Simulation summary

| crystal | space group | method | result |
|---|---|---|---|
| C11H14Cl2N2Sn | P-1 | r2SCAN+rVV10 | energy offset between the first and second valence bands 0.00 eV |
| CsPdRu2O8 | C2/m | DFT (r2SCAN) | Bader volume averaged over Cs sites 36.0 Å^3; Bader volume averaged over Pd sites 12.7 Å^3; Bader volume averaged over Ru sites 12.7 Å^3; Bader volume averaged over O sites 15.7 Å^3 |
| AcO(NO3) | Pmmn | DFT (r2SCAN) | V/N 14 Å3/atom |
| Mo5O12 | P2_13 | r2SCAN+U | magnetization M 0.0 Bohr magnetons per atom |
| Na10Be4Si4O17 | P-43m | r2SCAN shifted to the HSE06 gap | refractive index in the long-wavelength limit 1.56; electronic contribution to the dielectric constant 2.42; refractive index at 589 nm 1.57; Abbe number V_d 69; photon energy at which the direct absorption coefficient reaches 1 μm⁻¹ 6.95 eV; theoretical absorption onset energy minus bandgap 1.06 eV |
| Sr2ZrPtO6 | I4/m | WC | V/N 13 Å3/atom |
| Cd3ZnTe4 | P-43m | r2SCAN+rVV10 | B_0 45 GPa |
| AgSeO2F | P2_1/m | HSE06+BSE | binding energy of the lowest zero-momentum exciton 1.035 eV; lowest dipole-allowed exciton energy 3.272 eV; refractive index n at 589 nm with electron-hole interaction 2.015 |